Computed values

1. AlW2O6 (P42/mnm): r2SCAN unit cell volume 184.7 Å³, number of formula units Z 2
2. Cd3HgSSe3 (Pm): LDA unit cell volume 216.7 Å³, number of formula units Z 1, volume per atom 27.08 Å³
3. Ga2TeSe4 (I4/m): r2SCAN unit cell volume 377.2 Å³, number of formula units Z 2
4. BaAl2Ge2 (I4/mmm): PBEsol unit cell volume (10 atoms) 225.4 Å³